{"compound": "Sc2CoCuIn4", "space_group": "Amm2", "method": "DFT (r2SCAN)", "remark": "metallic, and in good metals electrons carry most of the heat", "ratio of bulk modulus to shear modulus": 2.21, "speed of longitudinal sound waves [km/s]": 4.33, "transverse acoustic velocity [km/s]": 2.30, "Debye-averaged speed of sound [km/s]": 2.57, "Debye temperature θ_D [K]": 286, "minimum phonon thermal conductivity [W/(m·K)]": 0.69}
{"compound": "Ba(N3)2", "space_group": "P21/m", "method": "DFT (r2SCAN)", "ratio of bulk modulus to shear modulus": 3.12, "speed of longitudinal sound waves [km/s]": 4.14, "transverse acoustic velocity [km/s]": 1.96, "Debye-averaged speed of sound [km/s]": 2.21, "Debye temperature θ_D [K]": 259, "minimum phonon thermal conductivity [W/(m·K)]": 0.70}
{"compound": "hexagonal Y3RhIn3Ge2 (yttrium rhodium indium germanide)", "space_group": "P-62m", "method": "DFT (r2SCAN)", "remark": "metallic, and in good metals electrons carry most of the heat", "ratio of bulk modulus to shear modulus": 1.53, "speed of longitudinal sound waves [km/s]": 4.83, "transverse acoustic velocity [km/s]": 2.85, "Debye-averaged speed of sound [km/s]": 3.16, "Debye temperature θ_D [K]": 336, "minimum phonon thermal conductivity [W/(m·K)]": 0.75}
{"compound": "monoclinic ZrPO4", "space_group": "Cm", "method": "DFT (r2SCAN)", "ratio of bulk modulus to shear modulus": 1.67, "speed of longitudinal sound waves [km/s]": 6.50, "transverse acoustic velocity [km/s]": 3.75, "Debye-averaged speed of sound [km/s]": 4.16, "Debye temperature θ_D [K]": 517, "minimum phonon thermal conductivity [W/(m·K)]": 1.4}
{"compound": "rhombohedral La8SnBi4Te3 (lanthanum tin bismuth telluride)", "space_group": "R-3m", "method": "r2SCAN+rVV10", "remark": "metallic, and in good metals electrons carry most of the heat", "ratio of bulk modulus to shear modulus": 1.79, "speed of longitudinal sound waves [km/s]": 3.65, "transverse acoustic velocity [km/s]": 2.07, "Debye-averaged speed of sound [km/s]": 2.30, "Debye temperature θ_D [K]": 209, "minimum phonon thermal conductivity [W/(m·K)]": 0.40}
{"compound": "LaHfPt", "space_group": "P4/nmm", "method": "DFT (r2SCAN)", "remark": "metallic, and in good metals electrons carry most of the heat", "ratio of bulk modulus to shear modulus": 3.63, "speed of longitudinal sound waves [km/s]": 3.44, "transverse acoustic velocity [km/s]": 1.54, "Debye-averaged speed of sound [km/s]": 1.74, "Debye temperature θ_D [K]": 176, "minimum phonon thermal conductivity [W/(m·K)]": 0.42}
{"compound": "monoclinic intermetallic Y2Co", "space_group": "C2/m", "method": "DFT (r2SCAN)", "remark": "metallic, and in good metals electrons carry most of the heat", "ratio of bulk modulus to shear modulus": 1.77, "speed of longitudinal sound waves [km/s]": 4.06, "transverse acoustic velocity [km/s]": 2.30, "Debye-averaged speed of sound [km/s]": 2.56, "Debye temperature θ_D [K]": 261, "minimum phonon thermal conductivity [W/(m·K)]": 0.56}
{"compound": "tetragonal FeTiTaO6 (iron titanium tantalum oxide)", "space_group": "P42nm", "method": "r2SCAN+U", "ratio of bulk modulus to shear modulus": 2.09, "speed of longitudinal sound waves [km/s]": 7.60, "transverse acoustic velocity [km/s]": 4.11, "Debye-averaged speed of sound [km/s]": 4.59, "Debye temperature θ_D [K]": 616, "minimum phonon thermal conductivity [W/(m·K)]": 1.8}
{"compound": "tetragonal MnPt5Sb (manganese platinum antimonide)", "space_group": "P4/mmm", "method": "DFT (r2SCAN)", "remark": "metallic, and in good metals electrons carry most of the heat", "ratio of bulk modulus to shear modulus": 2.71, "speed of longitudinal sound waves [km/s]": 4.25, "transverse acoustic velocity [km/s]": 2.12, "Debye-averaged speed of sound [km/s]": 2.37, "Debye temperature θ_D [K]": 276, "minimum phonon thermal conductivity [W/(m·K)]": 0.72}
{"compound": "tetragonal intermetallic CaY4In5", "space_group": "P4/mmm", "method": "DFT (r2SCAN)", "remark": "metallic, and in good metals electrons carry most of the heat", "ratio of bulk modulus to shear modulus": 2.37, "speed of longitudinal sound waves [km/s]": 3.79, "transverse acoustic velocity [km/s]": 1.97, "Debye-averaged speed of sound [km/s]": 2.21, "Debye temperature θ_D [K]": 219, "minimum phonon thermal conductivity [W/(m·K)]": 0.48}
{"compound": "Ca2As", "space_group": "I4/mmm", "method": "r2SCAN+rVV10", "ratio of bulk modulus to shear modulus": 1.19, "speed of longitudinal sound waves [km/s]": 5.29, "transverse acoustic velocity [km/s]": 3.33, "Debye-averaged speed of sound [km/s]": 3.67, "Debye temperature θ_D [K]": 364, "minimum phonon thermal conductivity [W/(m·K)]": 0.74}
{"compound": "trigonal BaGaSb (barium gallium antimonide)", "space_group": "P3m1", "method": "r2SCAN+rVV10", "ratio of bulk modulus to shear modulus": 1.74, "speed of longitudinal sound waves [km/s]": 3.50, "transverse acoustic velocity [km/s]": 1.99, "Debye-averaged speed of sound [km/s]": 2.22, "Debye temperature θ_D [K]": 208, "minimum phonon thermal conductivity [W/(m·K)]": 0.41}